Calculated properties

| formula | symmetry | case | method | remark | result |
|---|---|---|---|---|---|
| RuAl4 | No. 187 | - | MS1 | - | density of electronic states g(E) within roughly 0.2 eV on either side of the Fermi level 0.426 states/eV per atom |
| PON | Cc | - | DFT-r2SCAN | - | volume per atom 12.5 Å³ per atom |
| eulytite (Bi4Si3O12) | - | holes | HSE06+SOC | - | S (600 K, doping 1e+18 cm⁻³) 692 μV K⁻¹; S (600 K, doping 1e+19 cm⁻³) 494 μV K⁻¹; S (600 K, doping 1e+20 cm⁻³) 298 μV K⁻¹; S (600 K, doping 1e+21 cm⁻³) 118 μV K⁻¹ |
| Bi2NiGaO6 | No. 146 | - | r²SCAN+U | - | magnitude of e²qQ/h at the Ga site 10.3 MHz; highest-frequency Ga NQR line 5.13 MHz |
| MgGa2SnN4 | No. 121 | - | DFT-r2SCAN | - | mean polar LO phonon energy 85 meV |
| Mg6IrPd5 | No. 65 | - | DFT-r2SCAN | - | real part of the dielectric function at 633 nm -9.3; ε″(633 nm) 15 |
| RbBaScSi3O9 | P21/c | Mg on Sc's site | r²SCAN with HSE06 band edges | further charges may be stable | (-1/0) level relative to the valence band maximum 2.00 eV; (-1/0) level's depth below the conduction band minimum 4.51 eV |
| Ga2AlP2As | I-4m2 | -2.25% biaxial strain in the (001) plane, other dimensions held | DFT-r2SCAN | - | elastic strain energy 14.01 meV per atom; ⟨σ_∥⟩ (tension positive) -4.813 GPa |
| hexagonal elpasolite Cs2NaCrF6 | - | - | r²SCAN+U | - | magnetic moment 0.30 μ_B/atom |
| SrBi2O4 | C2/m | -3% biaxial strain in the (100) plane | rev-vdW-DF2 | - | volume per atom 17.5 Å³ per atom |
| Ni3RuSi2 | No. 26 | - | DFT-r2SCAN | - | nearest-neighbour Ni–Si distance 2.19 Å; nearest-neighbour Ru–Si distance 2.42 Å |
| TmOI | P4/nmm | - | r²SCAN+rVV10 with HSE06 band edges | only lower bounds | p-type pinning energy E_pin(p) − E_VBM -0.18 eV; E_C − E_F at the n-type dopability limit -0.41 eV |
| LiLa2FeO6 | No. 148 | - | PBEsol+DMFT | not the ground state | highest long-lived on-site d-electron moment in the paramagnetic (PM) phase 2.831 μ_B; largest instantaneous d-shell moment m_inst 3.101 μ_B |
| AgCu2PSe4 | No. 121 | N_Se, in the growth limit that most favours this defect | r²SCAN with HSE06 band edges | - | defect formation energy of the 0 charge state for E_F at the valence band edge 2.54 eV; defect formation energy of the -1 charge state for E_F at the valence band edge 2.58 eV |
| Hf3CoN | Cmcm | - | DFT-r2SCAN | - | compression modulus 180 GPa |
| ZrIr6Al | No. 123 | -1% uniaxial deformation along [001] | DFT-PBEsol | - | volume per atom 14.6 Å³ per atom |